Simulation summary

NaZnAs (P6_3mc, #186)
functional: DFT (PBEsol)
cell volume V (6 atoms): 112.9 Å³

CsRb3F8 (Immm)
functional: HISS+SOC
conventional cell volume (24 atoms): 469.9 Å³

Sc2Co (I4/mcm, #140)
functional: DFT (PBEsol)
unit-cell volume: 214.3 Å³
number of atoms in the cell: 12

LiAuAs2I8 (P-1, #2)
functional: r2SCAN meta-GGA
unit cell volume: 460.4 Å³
number of formula units Z: 1

Zn2SeTe (P3m1, #156)
functional: LAK
conventional cell volume: 107.6 Å³
number of atoms in the cell: 4

GaAlO3 (R3c)
functional: r2SCAN meta-GGA
cell volume V (hexagonal axes): 271.2 Å³
number of atoms in the cell: 30

In2NbO3 (P21/c)
functional: r2SCAN meta-GGA
cell volume: 398.4 Å³
number of atoms in the cell: 24

BaSr4Ca (Amm2, #38)
functional: HSE06 hybrid DFT
cell volume (Z = 2): 682.2 Å³

Ta3VO10 (Pm, #6)
functional: PET-MAD-S 1.6 (machine-learned potential)
unit cell volume (14 atoms): 185.6 Å³

Ag2AlGaS4 (I-4, #82)
functional: PET-OMAD-S+D3(BJ) (machine-learned potential)
volume of the conventional unit cell: 323.0 Å³
number of atoms in the cell: 16

CdPbSe2 (P4mm, #99)
functional: rVV10
unit cell volume: 115.8 Å³
number of atoms in the cell: 4
volume per atom: 28.96 Å³

AgCuF6 (R-3, #148)
functional: DFT (PBEsol)
unit-cell volume (hexagonal axes, 24 atoms): 325.5 Å³

IrPd3Zn4 (P4/mmm)
functional: MACE-MPA-0 (machine-learned potential)
unit cell volume (Z = 1): 114.2 Å³

BaCa3Se4 (Imma, #74)
functional: DFT (PBEsol)
volume of the conventional unit cell: 899.9 Å³
number of atoms in the cell: 32

Na4SI2 (I4/mmm)
functional: HSEsol
unit cell volume: 442.7 Å³
number of formula units Z: 2
volume per atom: 31.62 Å³

Ba4Mo9S22 (P1, #1)
functional: r2SCAN+rVV10
unit cell volume (70 atoms): 1491 Å³